Simulation summary

When a (1 1 1)-oriented surface of L12 Ni₃Mn is calculated with r2SCAN (remark: on (111), O next to Mn, H to Ni), the r2SCAN energy of H₂O fragments coadsorbed on neighboring sites is -0.67 eV.
We ran r2SCAN on a (0 1 0)-oriented surface of CoTiB₃ [Cmcm, No. 63] (remark: on (010), O next to Co, H to B and Co) and found that its r2SCAN energy of H₂O fragments coadsorbed on neighboring sites is -0.23 eV.